Calculated properties

a learned potential, harmonic, on a structure that the potential relaxed and DFT didn't predicts that Li3Al3Se4S2 in Pna21 has an ω_upper/ω_lower of the lowest phonon gap (MLIP, 1 if none) of 1.11, a zero-point energy from a machine-learned potential of 47.5 meV per atom and a MLIP vibrational entropy S_vib at 298 K of 317 J/(mol K).

a learned potential, harmonic, on a structure that the potential relaxed and DFT didn't predicts that SrCa₂Hg in Cmcm, orthorhombic has an ω_upper/ω_lower of the lowest phonon gap (MLIP, 1 if none) of 1, a zero-point energy from a machine-learned potential of 17.8 meV per atom and a MLIP vibrational entropy S_vib at 298 K of 192.0 J/(mol K).

a learned potential, harmonic, on a structure that the potential relaxed and DFT didn't gives Rb₂CuC₃ in R3m, rhombohedral an ω_upper/ω_lower of the lowest phonon gap (MLIP, 1 if none) of 1.5, a zero-point energy from a machine-learned potential of 61.8 meV per atom and a MLIP vibrational entropy S_vib at 298 K of 210.0 J/(mol K).

a learned potential, harmonic, on a structure that the potential relaxed and DFT didn't gives BaGaH5 in F-43m an ω_upper/ω_lower of the lowest phonon gap (MLIP, 1 if none) of 1.26, a zero-point energy from a machine-learned potential of 137.1 meV per atom and a MLIP vibrational entropy S_vib at 298 K of 109.2 J/(mol K).

PET-OMat, harmonic (on a structure that the potential relaxed and DFT didn't) gives LaNi5H3 in P6mm (element: H) an ω_upper/ω_lower of the lowest phonon gap (MLIP, 1 if none) of 1.31, a zero-point energy from a machine-learned potential of 84.4 meV per atom, a MLIP vibrational entropy S_vib at 298 K of 237.6 J/(mol K), a harmonic vibrational heat capacity at T = 298 K using a machine-learning force field (MLFF) of 162.9 J/(mol K), an average vibrational frequency of H from a machine-learning potential of 1061 cm^-1 and a 1D u_rms (H, 298 K, ML potential) of 0.199 Å.